{"compound": "(112̄0) LiSr₃SbO₆ surface", "space_group": "R3̄c", "system": "top layer 2 Sr, then 2 O", "method": "r2SCAN", "calculated gap at face [eV]": 3.12}